formula  space group  case  measured  theory  remark  ε(0)
TlHgTaF6  F-43m  -  -  DFT (r2SCAN)  -  8
w-BN  P63mc  +1.5% biaxial strain in the (0001) plane  unstrained BN (phase not stated): static permittivity 7.1 (298 K, from infrared measurement)  PBE+D3(BJ)  -  7
orthorhombic titanium dioxide  Pnma, orthorhombic  -  TiO2 (rutile, P42/mnm): static permittivity 173 (single crystal, along the principal crystal axis)  DFT (PBEsol)  -  13
monoclinic GeSn2Si3N8  Pm, monoclinic  -  -  DFT (r2SCAN)  -  10
GaO(OH)  R3m  -  -  DFT (r2SCAN)  -  9
monoclinic RbNaSiO3  Pc, monoclinic  -  -  DFT (r2SCAN)  -  7
BiPaO4  Pmmn  -  -  DFT (r2SCAN)  -  48
cubic magnesium indium selenide  Fd-3m, cubic  -  -  r²SCAN+rVV10  -  13
Cs2AgInCl6 double perovskite  Fm-3m  -1% uniaxial strain along [111]  -  DFT (PBEsol)  doubtful  10
monoclinic KCu2TaS4  P2, monoclinic  -  -  r²SCAN+rVV10  -  6
β-AgI  P63mc  -  static permittivity 7 (β, wurtzite)  DFT (r2SCAN)  -  6
NaLiS  P4/nmm  -  -  DFT (r2SCAN)  -  9